Computed values

When Ca3Sc2O6 [R-3c] is calculated with hybrid DFT (HSE06), the volume of the unit cell (hexagonal axes, 66 atoms) is 844.1 Å³.
We ran DFT (r2SCAN) on NbVO5 [P4/nmm] and found that its volume of the unit cell (Z = 2) is 187.5 Å³.
When intermetallic MgTiAu$_{4}$ [Cmmm, orthorhombic] is calculated with r²SCAN+SOC, the volume of the unit cell (12 atoms) is 202.6 Å³ and the volume per atom is 16.89 Å³.
When Sn$_{2}$Si$_{3}$CGe$_{4}$ [R3m, rhombohedral] is calculated with DFT (PBEsol), the volume of the unit cell (hexagonal axes) is 651.1 Å³, the number of atoms in the cell is 30 and the volume per atom is 21.70 Å³.
When TiOCl2 [Imm2] is calculated with r²SCAN+D4, the volume of the unit cell is 157.4 Å³ and the number of formula units Z is 2.
We ran revTPSS on intermetallic Mg$_{2}$Pd$_{5}$Pt$_{4}$ [P$\bar{1}$, triclinic] and found that its volume of the unit cell (Z = 1) is 164.4 Å³ and its volume per atom is 14.95 Å³.
We ran DFT (r2SCAN) on CuPt [P4/mmm] and found that its volume of the unit cell (Z = 1) is 26.96 Å³.
We ran DFT (r2SCAN) on intermetallic CoNiBe$_{2}$ [R$\bar{3}$m, rhombohedral] and found that its volume of the unit cell (hexagonal axes) is 205.0 Å³ and its number of atoms in the cell is 24.
We ran PET-OMat-S (machine-learned potential) on A15 Zr3Au [Pm-3n] and found that its volume of the unit cell is 169.3 Å³ and its number of atoms in the cell is 8.
When NaH$_{2}$N [Pmmn, orthorhombic] is calculated with r²SCAN+D4, the volume of the unit cell (8 atoms) is 74.04 Å³.
We ran SG4 on ScZrRu2 [Fm-3m] and found that its volume of the unit cell is 262.2 Å³, its number of formula units Z is 4 and its volume per atom is 16.39 Å³.
When intermetallic Mg$_{4}$Pt$_{3}$AuGa$_{2}$ [C2, monoclinic] is calculated with PET-OMat-S (machine-learned potential), the volume of the unit cell (20 atoms) is 364.0 Å³.
We ran DFT (PBEsol) on BeCu$_{2}$GeTe$_{4}$ [I$\bar{4}$, tetragonal] and found that its volume of the unit cell is 400.0 Å³, its number of atoms in the cell is 16 and its volume per atom is 25.00 Å³.
When lithium bismuth oxide (LiBiO$_{2}$) [P4mm, tetragonal] is calculated with r²SCAN+D4, the volume of the unit cell (Z = 1) is 55.80 Å³ and the volume per atom is 13.95 Å³.
We ran HISS on intermetallic IrCu [I4$_{1}$/amd, tetragonal] and found that its volume of the unit cell (8 atoms) is 103.1 Å³.
When cesium copper mercury selenide (CsCuHgSe$_{2}$) [Cmme, orthorhombic] is calculated with r²SCAN+rVV10, the volume of the unit cell (Z = 4) is 583.0 Å³.
We ran SevenNet-0 (machine-learned potential) on SrCa$_{3}$Rh$_{2}$Ag$_{2}$N$_{2}$ [Fmmm, orthorhombic] and found that its volume of the unit cell is 853.9 Å³ and its number of formula units Z is 4.
When B$_{2}$PAs [Pm, monoclinic] is calculated with GFN1-xTB (tight binding), the volume of the unit cell is 150.1 Å³ and the number of formula units Z is 3.
When V5CuSi2 [P-4m2] is calculated with PET-OMat-S (machine-learned potential), the volume of the unit cell (Z = 1) is 103.6 Å³ and the volume per atom is 12.95 Å³.
When cesium gallium oxide (CsGaO$_{2}$) [C2/m, monoclinic] is calculated with hybrid DFT (HSE06), the volume of the unit cell (Z = 2) is 117.0 Å³ and the volume per atom is 14.63 Å³.
When GaAl$_{4}$Sb$_{2}$N$_{3}$ [C2, monoclinic] is calculated with DFT (r2SCAN), the volume of the unit cell is 326.5 Å³ and the number of atoms in the cell is 20.
We ran DFT (r2SCAN) on calcium nickel silicide (Ca$_{3}$Ni$_{2}$Si$_{7}$) [Cmmm, orthorhombic] and found that its volume of the unit cell is 406.8 Å³ and its number of formula units Z is 2.
We ran DFT (r2SCAN) on Fe4Ir3 [C2/m] and found that its volume of the unit cell is 185.1 Å³, its number of atoms in the cell is 14 and its volume per atom is 13.22 Å³.
We ran DFT (r2SCAN) on Hg5ZnSe3Te3 [P3m1] and found that its volume of the unit cell (Z = 1) is 377.2 Å³.
When (NS2)(AsF6) [C2/m] is calculated with r²SCAN+D4, the volume of the unit cell is 309.6 Å³ and the number of atoms in the cell is 20.
When NbSe2 [Cmcm] is calculated with rVV10, the volume of the unit cell is 276.7 Å³, the number of formula units Z is 4 and the volume per atom is 23.06 Å³.
We ran DFT (r2SCAN) on strontium cadmium bismuth hydride (SrCdBiH) [P4/nmm, tetragonal] and found that its volume of the unit cell (8 atoms) is 194.4 Å³.
When intermetallic Ni$_{3}$In [Pm$\bar{3}$m, cubic] is calculated with rSCAN, the volume of the unit cell (Z = 1) is 50.52 Å³.
When potassium hafnium iodide (K$_{2}$HfI$_{6}$) [R$\bar{3}$, rhombohedral] is calculated with HSE06+D3, the volume of the unit cell (hexagonal axes, 27 atoms) is 1151 Å³.
We ran DFT (PBEsol) on copper mercury gallium selenide (CuHg$_{2}$GaSe$_{4}$) [I$\bar{4}$2m, tetragonal] and found that its volume of the unit cell is 398.9 Å³ and its number of atoms in the cell is 16.
We ran MACE-MPA-0 (machine-learned potential) on platinum scandium tin oxide (PtSc$_{2}$SnO$_{6}$) [R3, rhombohedral] and found that its volume of the unit cell (hexagonal axes, Z = 3) is 380.1 Å³ and its volume per atom is 12.67 Å³.
When intermetallic Ru$_{7}$Rh [Fmm2, orthorhombic] is calculated with DFT (r2SCAN), the volume of the unit cell is 432.3 Å³ and the number of atoms in the cell is 32.